Computed values

PBEsol run on Ta3Au intermetallic (space group Fm-3m) finished: mean linear thermal expansion coefficient at 300 K = 7.260 10⁻⁶/K, mean Grüneisen parameter at 300 K = 1.979, heat capacity at constant pressure at 300 K = 100.60 J/(mol K), entropy at 298.15 K = 166.16 J/(mol K)
PBEsol run on hcp Mg finished: mean linear thermal expansion coefficient at 300 K = 23.04 10⁻⁶/K, mean Grüneisen parameter at 300 K = 1.498, heat capacity at constant pressure at 300 K = 24.49 J/(mol K), entropy at 298.15 K = 31.56 J/(mol K) [experiment: linear thermal expansion coefficient = 26.1 10⁻⁶/K (cph), Grüneisen parameter = 1.55 (hcp, 293 K), heat capacity = 24.89 J/(mol K) (hcp, 298.15 K), standard entropy = 7.77 cal/(mol K) (298 K, heat capacity integration)]